Computed values

With LDA, we obtain for L10 PdAu a volume of the unit cell of 30.53 Å³ and a number of formula units Z of 1.
With HSE06, we obtain for cubic SrSnF<sub>6</sub> (space group Fm-3m) a conventional cell volume of 674.0 Å³, a number of atoms in the cell of 32 and a volume per atom of 21.06 Å³.
Calculations on cubic Fe<sub>7</sub>Co (space group Im-3m) with MACE-MPA-0 (machine-learned potential) yield a volume of the unit cell of 189.3 Å³ and a number of atoms in the cell of 16.
With r2SCAN+rVV10, we obtain for PbBi2Se4 (space group R-3m) a cell volume V (hexagonal axes, Z = 3) of 608.8 Å³ and a volume per atom of 28.99 Å³.
With AM05, we obtain for tetragonal Ti<sub>2</sub>Ag (space group I4/mmm) a unit cell volume (6 atoms) of 99.60 Å³.
Calculations on Cr2V2O7 (space group P-1) with r2SCAN+U yield a unit cell volume (Z = 2) of 219.6 Å³ and a volume per atom of 9.980 Å³.
Calculations on orthorhombic Cr<sub>2</sub>MnGe (space group Cmcm) with r2SCAN yield a unit cell volume (Z = 4) of 230.6 Å³ and a volume per atom of 14.41 Å³.
With r2SCAN, we obtain for tetragonal ScNi<sub>2</sub>Si<sub>2</sub> (space group I4/mmm) a volume of the conventional unit cell of 137.2 Å³ and a number of formula units Z of 2.
With r2SCAN+U, we obtain for triclinic Zn<sub>2</sub>Fe<sub>3</sub>(SeO<sub>4</sub>)<sub>6</sub> (space group P-1) a unit cell volume of 566.3 Å³ and a number of formula units Z of 1.
Calculations on trigonal AlInN<sub>2</sub> (space group P3m1) with MS2 yield a unit-cell volume of 51.54 Å³, a number of formula units Z of 1 and a volume per atom of 12.88 Å³.
With r2SCAN, we obtain for SrAlH5 (space group Pnma) a cell volume V (Z = 4) of 350.3 Å³ and a volume per atom of 12.51 Å³.
With optPBE-vdW, we obtain for orthorhombic HgZn<sub>5</sub>Te<sub>6</sub> (space group C222) a conventional cell volume (Z = 2) of 745.6 Å³.
Calculations on tetragonal K<sub>2</sub>NiBr<sub>6</sub> (space group P4/mnc) with r2SCAN+rVV10 yield a volume of the unit cell of 501.5 Å³ and a number of atoms in the cell of 18.
Calculations on tetragonal TiCoAg<sub>2</sub> (space group P4mm) with PET-OMat-S (machine-learned potential) yield a volume of the unit cell (4 atoms) of 63.17 Å³.
Calculations on trigonal Cd<sub>6</sub>Zn<sub>6</sub>S<sub>9</sub>TeSe<sub>2</sub> (space group P31m) with r2SCAN yield a cell volume V of 569.0 Å³ and a number of formula units Z of 1.
With r2SCAN, we obtain for rhombohedral BaCa<sub>2</sub>Zn<sub>4</sub>ON<sub>4</sub> (space group R-3m) a volume of the unit cell (hexagonal axes) of 484.9 Å³, a number of formula units Z of 3 and a volume per atom of 13.47 Å³.
With PBEsol, we obtain for rhombohedral GaAl<sub>3</sub>N<sub>4</sub> (space group R3m) a unit cell volume (hexagonal axes) of 257.0 Å³, a number of formula units Z of 3 and a volume per atom of 10.71 Å³.
Calculations on cubic La<sub>32</sub>RuBi<sub>15</sub>Sb<sub>16</sub> (space group Pm-3m) with r2SCAN+rVV10 yield a unit cell volume of 2256 Å³ and a number of atoms in the cell of 64.
With r2SCAN, we obtain for SmAlO3 (space group Imma) a cell volume V of 207.8 Å³ and a number of atoms in the cell of 20.
With r2SCAN+rVV10, we obtain for 1T-TiS2 (space group P-3m1) a unit cell volume of 57.84 Å³ and a number of formula units Z of 1.
Calculations on rock-salt SnAs (space group Fm-3m) with r2SCAN yield a volume of the unit cell of 189.7 Å³ and a number of atoms in the cell of 8.
With r2SCAN+D4, we obtain for monoclinic C<sub>6</sub>H<sub>8</sub>BN<sub>3</sub> (space group Cc) a volume of the conventional unit cell (72 atoms) of 663.1 Å³ and a volume per atom of 9.210 Å³.
Calculations on orthorhombic GePbCSn (space group Pmm2) with r2SCAN yield a volume of the conventional unit cell (Z = 1) of 93.81 Å³.
Calculations on tetragonal Pd<sub>8</sub>CuAuIn<sub>6</sub> (space group I4/mmm) with PBEsol yield a volume of the unit cell (Z = 2) of 526.4 Å³.
Calculations on rhombohedral Bi<sub>2</sub>ScTiO<sub>6</sub> (space group R3) with optB86b-vdW yield a volume of the unit cell (hexagonal axes) of 385.4 Å³ and a number of atoms in the cell of 30.
Calculations on triclinic CsSn<sub>2</sub>VF<sub>8</sub> (space group P-1) with r2SCAN+U yield a unit cell volume (12 atoms) of 216.2 Å³.
With PBEsol, we obtain for tetragonal LaRuFeP<sub>2</sub> (space group I-4m2) a unit cell volume (10 atoms) of 162.5 Å³ and a volume per atom of 16.25 Å³.
Calculations on rhombohedral Ga<sub>2</sub>AlCrO<sub>6</sub> (space group R3) with r2SCAN+U yield a volume of the conventional unit cell (hexagonal axes) of 281.4 Å³, a number of atoms in the cell of 30 and a volume per atom of 9.380 Å³.
Calculations on rock-salt yttrium monoselenide with r2SCAN yield a volume of the conventional unit cell of 191.0 Å³ and a number of atoms in the cell of 8.
Calculations on cubic CaNiGe (space group P2<sub>1</sub>3) with r2SCAN yield a cell volume V of 239.0 Å³ and a number of atoms in the cell of 12.
Calculations on tetragonal CsAgF<sub>3</sub> (space group I4/mcm) with vdW-DF-cx yield a unit cell volume of 347.9 Å³, a number of formula units Z of 4 and a volume per atom of 17.39 Å³.
With PBE+SOC, we obtain for rock-salt cadmium(II) telluride a unit cell volume (Z = 4) of 226.2 Å³.